DFT-r2SCAN run on Sc2Fe2RuAl (C2/m) finished: mean formation energy of a set of vacancies = 2.45 eV
DFT-r2SCAN run on LaNbMoAl4 (I-4m2) finished: mean formation energy of a set of vacancies = 1.94 eV